First-principles data

Task: estimate the RS-DDH result for IKNiO6 (P312).
Answer: theoretical E_g (direct) 3.586 eV and median energy of optical transitions 6.934 eV

Q: What does r2SCAN give for the vanadium copper aluminum carbide V4CuAlC2 (P-6m2)?
A: The heat of formation is -0.4 eV per atom.

Q: What does r²SCAN+U give for Cr2IO4P (P2_1/c) (remark: without LO-TO splitting)?
A: The highest-frequency Γ mode without LO–TO splitting is 1268 cm-1.

Task: estimate the r²SCAN+rVV10 result for the potassium tin bromide K3SnBr6 (R-3).
Answer: avg. Bader vol. (K) 22.3 Å^3, avg. Bader vol. (Sn) 19.0 Å^3 and avg. Bader vol. (Br) 43.0 Å^3

Q: What does r2SCAN give for BaCo4B4 (P42/n)?
A: The d ln M/d ln V is 1.39 and the bulk modulus is 176 GPa.

Q: What does r2SCAN give for Ni0.57Zn0.43 metallic glass (remark: a learned potential made the glass; some cells are partly ordered)?
A: The harmonic phonon specific heat at 100 K is 0.248 J g⁻¹ K⁻¹, the harmonic phonon specific heat at 150 K is 0.317 J g⁻¹ K⁻¹, the harmonic phonon specific heat at 200 K is 0.351 J g⁻¹ K⁻¹, the harmonic phonon specific heat at 250 K is 0.369 J g⁻¹ K⁻¹, the harmonic phonon specific heat at 300 K is 0.379 J g⁻¹ K⁻¹ and the harmonic phonon specific heat at 400 K is 0.390 J g⁻¹ K⁻¹.

Task: estimate the a learned potential result for a-As0.3Sb0.2Te0.235Se0.265.
Answer: mass per unit volume 5.174 g cm⁻³, number of atoms per unit volume 31.878 atoms/nm³ and mean coordination number (MCN) 2.682

Q: What does r²SCAN shifted to the HSE06 gap give for F6H2NaPu (P2_1/c)?
A: The index of refraction at 589 nm for light polarized 50° from the c-axis is 1.43, the index of refraction along b at a wavelength of 589 nm is 1.43 and the n(589 nm) at 32° from the a axis is 1.48.